Simulation summary

[DD-r²SCANH with spin-orbit coupling] double perovskite Sr2AlSbO6: calculated electronic band gap = 5.65 eV